Simulation summary

1. Y5AgSe8 (F-43m, No. 216): r²SCAN+rVV10 energy above hull 64 meV/atom, cohesive energy 5.23 eV/atom, density 4.84 g/cm³